phonons alone in r2SCAN, at 300 K gives Hf3Al4C6 (R-3m) a mean free path of electrons at 300 K in r2SCAN of 12.0 nm.